| Compound | Space group | Theory | Remark | Result |
|---|---|---|---|---|
| Ti2MoAl2 | C2/m | HSE06 | - | volume 16 Å³/atom |
| W3Fe deposited on a-Al2O3 | - | r2SCAN | a learned potential made the glass | metal work function after separation from the dielectric 4.243 eV; unrelaxed work of separation 2.472 J/m² |